Y₂O₃ [Pbcn]
functional: r²SCAN
mass density: 5.32 g/cm3
E_hull (compound itself excluded from the hull): 64 meV atom⁻¹
cohesion energy: 7.16 eV/atom
observed: Y2O3 (Ia-3): cohesive energy = 7.257 eV per atom (heats of formation); Y2O3 (bixbyite, Ia-3): density = 5.04 g/cm³

ScRh₂Al₃ [P4/mmm]
functional: r²SCAN
mass density: 6.08 g/cm3
E_hull (compound itself excluded from the hull): 99 meV atom⁻¹
cohesion energy: 5.18 eV/atom
DOS at EF: 0.48 per eV per atom

NiTcO3 [R32]
functional: r²SCAN+rVV10
mass density: 6.62 g/cm3
E_hull (compound itself excluded from the hull): 30 meV atom⁻¹
cohesion energy: 5.51 eV/atom

SbF₃ [Ama2]
functional: r²SCAN
mass density: 4.52 g/cm3
E_hull (compound itself excluded from the hull): -81 meV atom⁻¹
cohesion energy: 3.78 eV/atom
observed: density = 4.379 g/cm³ (orthorhombic, 294 K), cohesive energy = 3.66 eV per atom (heats of formation)